DFT results

| compound | symmetry | system | theory | result |
|---|---|---|---|---|
| RbSrGaF6 (rubidium strontium gallium fluoride) | P312 | - | DFT-r2SCAN | electron mass (in the ab plane) 0.61 m_e; electron mass (along c) 0.57 m_e |
| Cr-Rh-Ni-Ga compound CrRh4NiGa2 | P4/mmm | - | PBEsol+DMFT | largest lasting moment of a d shell in the paramagnet 2.909 μB; largest instantaneous moment of a d shell 3.252 μB |
| La4Si2O7Se3 | I41/amd | - | DFT-r2SCAN | hole Frohlich coupling 2.99; hole polaron binding 119 meV; hole polaron mass 2.2 m_e; mean longitudinal polar phonon 38 meV |
| Ba2ZrTiN4 (barium zirconium titanium nitride) | P4mm | temperature: 300 K | DFT-r2SCAN | frequency below which heat is carried (50%) 57 cm-1; frequency below which heat is carried (90%) 353 cm-1 |
| Ca-Pt-Ga-Al compound CaPt2GaAl | I-4m2 | - | DFT-r2SCAN | absorption of a small sphere in water (400 to 700 nm) 29 μm²/μm³; absorption of a small sphere in water (700 to 1350 nm) 3.8 μm²/μm³ |
| GeNbSbO6 | P3 | - | r2SCAN+rVV10 | calculated band gap 2.23 eV |
| CdBaSbF | P4/nmm | - | r2SCAN+rVV10 and r2SCAN | electron Frohlich coupling 0.921; electron polaron binding 23 meV; electron polaron mass 0.24 m_e; mean longitudinal polar phonon 24 meV |
| ZrHfGe2O8 | Cm | - | DFT-PBEsol | mean electron effective mass 0.61 electron masses |
| ZnCrF6 (zinc chromium fluoride) | R-3 | - | r2SCAN+U | magnetisation 0.24 T |
| In2TeSe4 | I4/m | - | DFT-r2SCAN | mean static permittivity 18.2; mean polar phonon 22 meV; mean phonon 16 meV |
| Ti2SbTe2 | R-3m | - | r2SCAN+rVV10 | log moment slope with log volume 1.51; hydrostatic bulk modulus 39.0 GPa |
| Li2CN2 | I4/mmm | (100) surface, 5.5 Å film | DFT-r2SCAN | mean distance to the nearest neighbour 1.533 Å; distance between the film's outermost nuclei 3.545 Å; shortest distance between two atoms 1.230 Å |